Calculations on Te0.51Si0.29In0.2 glass with r2SCAN with HSE06's shift (remark: a learned potential made the glass) yield a refractive index at 1550 nm of 3.512.
With r2SCAN with HSE06's shift, we obtain for Se0.61Ge0.33Te0.06 glass (remark: a learned potential made the glass) a refractive index at 1550 nm of 2.573.
With r2SCAN with HSE06's shift, we obtain for Te0.49S0.23Si0.16Sb0.12 glass (remark: a learned potential made the glass) a refractive index at 1550 nm of 3.224.
Calculations on amorphous Ge48Sb5Se29Te18 with r2SCAN with HSE06's shift (remark: a learned potential made the glass) yield a refractive index at 1550 nm of 4.239.
Calculations on amorphous Ga19S81 with r2SCAN with HSE06's shift (remark: a learned potential made the glass) yield a refractive index at 1550 nm of 2.169.
With r2SCAN with HSE06's shift, we obtain for amorphous Ge44Sb25Te18Se13 (remark: a learned potential made the glass) a refractive index at 1550 nm of 4.843.
Calculations on amorphous Ge25Se45Te30 with r2SCAN with HSE06's shift (remark: a learned potential made the glass) yield a refractive index at 1550 nm of 2.921.
With r2SCAN with HSE06's shift, we obtain for Te0.51As0.27Ge0.22 glass (remark: a learned potential made the glass) a refractive index at 1550 nm of 4.299.
With r2SCAN with HSE06's shift, we obtain for Te0.85Ga0.08In0.07 glass (remark: a learned potential made the glass) a refractive index at 1550 nm of 4.492.
Calculations on Se0.41Ge0.23As0.18Sb0.18 glass with r2SCAN with HSE06's shift (remark: a learned potential made the glass) yield a refractive index at 1550 nm of 3.624.
With r2SCAN with HSE06's shift, we obtain for S0.73Te0.2As0.07 glass (remark: a learned potential made the glass) a refractive index at 1550 nm of 2.748.
Calculations on Te0.46Ge0.3Sb0.16As0.08 glass with r2SCAN with HSE06's shift (remark: a learned potential made the glass) yield a refractive index at 1550 nm of 4.794.
With r2SCAN with HSE06's shift, we obtain for Te0.62As0.21Ge0.17 glass (remark: a learned potential made the glass) a refractive index at 1550 nm of 4.319.
Calculations on Te0.87Ge0.07Se0.06 glass with r2SCAN with HSE06's shift (remark: a learned potential made the glass) yield a refractive index at 1550 nm of 4.781.